Simulation summary

With PET-OMat-S (machine-learned potential), we obtain for CrMoO6 [P4/mmm] a cell volume (8 atoms) of 107.4 Å³.
With PW91, we obtain for SrGe2Si2 [P-3m1, no. 164] a cell volume (Z = 1) of 118.4 Å³.
With r2SCAN, we obtain for La2LuGa4AlO12 [I4_1/acd, no. 142] a cell volume (160 atoms) of 1931 Å³.
With r2SCAN+rVV10, we obtain for Cs2PuI2Br4 [I4/mmm, no. 139] a cell volume of 711.9 Å³ and a number of atoms in the cell of 18.
Calculations on Ca3Zn2O5 [R-3m, no. 166] with MACE-MPA-0 (machine-learned potential) yield a cell volume (hexagonal axes, 30 atoms) of 372.6 Å³.
Calculations on LiMn2Zn [F-43m] with r2SCAN yield a cell volume of 228.0 Å³ and a number of atoms in the cell of 16.
With r2SCAN, we obtain for MgAuIn [P-62m, no. 189] a cell volume (9 atoms) of 181.9 Å³.
Calculations on MnIrGa2 [P4/mmm] with PET-OMat-S (machine-learned potential) yield a cell volume of 56.37 Å³, a number of formula units Z of 1 and a volume per atom of 14.09 Å³.
With PBEsol, we obtain for MgCu2Se2 [R-3m, no. 166] a cell volume (hexagonal axes, Z = 3) of 264.7 Å³.
Calculations on LiYIn2 [Fm-3m, no. 225] with r2SCAN yield a cell volume of 378.1 Å³ and a number of formula units Z of 4.
With PBE, we obtain for Li3YAs2 [P-3m1] a cell volume (6 atoms) of 105.4 Å³.
With r2SCAN+U, we obtain for LiCr2F6 [Pc, no. 7] a cell volume of 203.2 Å³ and a number of formula units Z of 2.
Calculations on Zn6Al3GaO12 [Pm, no. 6] with LDA yield a cell volume of 228.9 Å³ and a number of formula units Z of 1.
Calculations on ZrS2 [Fm-3m, no. 225] with PBE yield a cell volume (12 atoms) of 245.5 Å³ and a volume per atom of 20.46 Å³.
Calculations on BiSbSe2S [R3m, no. 160] with PBE+D3(BJ) yield a cell volume (hexagonal axes) of 394.8 Å³ and a number of formula units Z of 3.
With LDA, we obtain for TaIrAgAl [F-43m, no. 216] a cell volume of 246.3 Å³ and a number of atoms in the cell of 16.